First-principles data

Q: What does r²SCAN + SOC give for hole transport in sodalite-type Sr4Al6O12S (remark: The holes are so heavy that they may hop rather than move in bands, which the calculation assumes)?
A: The highest power factor over relaxation time (300 K) is 0.75 ×10¹⁰ W/(m K² s), the highest power factor over relaxation time (600 K) is 0.44 ×10¹⁰ W/(m K² s) and the highest power factor over relaxation time (900 K) is 0.31 ×10¹⁰ W/(m K² s).

Q: What does r²SCAN + SOC give for n-type conduction in monoclinic LaP2 (lanthanum diphosphide) (Cc) (remark: The undoped crystal's own electrons and holes change the coefficient by 10 μV/K or more up to 10¹⁸ per cm³ at 900 K, and the second set's often at heavier doping and lower temperature too. Those values hang on the gap, and on giving electrons and holes the same relaxation time. r2SCAN usually makes a gap too narrow. HSE06 gives these bands a gap of 1.02 eV)?
A: The highest power factor over relaxation time (with a coefficient of at least 100 microvolt per K, 300 K) is 3.4 ×10¹⁰ W/(m K² s) and the highest power factor over relaxation time (with a coefficient of at least 100 microvolt per K, 600 K) is 10 ×10¹⁰ W/(m K² s).